Computed values

Task: estimate the r²SCAN+rVV10 result for orthorhombic cesium copper niobium telluride (CsCu2NbTe4) (Pna2_1, orthorhombic).
Answer: E above hull 0.0 meV/atom, atomization energy per atom 3.82 eV/atom, ρ 5.65 g/cm³ and spin-orbit-corrected formation energy per atom -0.582 eV/atom

Task: estimate the r²SCAN+rVV10 result for monoclinic cesium lithium plutonium bromide (CsLiPuBr5) (C2/c, monoclinic).
Answer: E above hull 61 meV/atom, atomization energy per atom 3.58 eV/atom, ρ 4.41 g/cm³ and spin-orbit-corrected formation energy per atom -1.875 eV/atom

Task: estimate the r²SCAN+rVV10 result for K3Bi2PuTe6 (C2/m).
Answer: E above hull 3 meV/atom, atomization energy per atom 3.19 eV/atom, ρ 5.86 g/cm³ and spin-orbit-corrected formation energy per atom -0.914 eV/atom

Q: What does r²SCAN+U+rVV10 give for NaMnInBr4 (P21/m)?
A: The E above hull is 75 meV/atom and the ρ is 3.95 g/cm³.

Q: What does r2SCAN give for Ce3As2N2 (C2/m)?
A: The E above hull is 19 meV/atom, the atomization energy per atom is 5.47 eV/atom and the ρ is 6.80 g/cm³.

Task: estimate the r²SCAN+rVV10 result for tetragonal ordered In0.5Al0.5Te (I-42d, tetragonal).
Answer: E above hull 93 meV/atom, atomization energy per atom 3.21 eV/atom, ρ 5.01 g/cm³ and spin-orbit-corrected formation energy per atom -0.347 eV/atom

Q: What does r2SCAN give for trigonal silver zinc aluminum fluoride (AgZnAlF6) (P-31c, trigonal)?
A: The E above hull is 32 meV/atom, the atomization energy per atom is 4.29 eV/atom and the ρ is 4.42 g/cm³.

Q: What does r²SCAN+U give for tetragonal F5 K2 Na1 O1 V1 (I4mm, tetragonal)?
A: The E above hull is 0.0 meV/atom and the ρ is 3.11 g/cm³.